First-principles data

Formula & Space group & Method & E$_{form}$ [eV per atom] \\
\hline
KRbCd2Ru2Cl12 & C2 & r2SCAN & -1.3 \\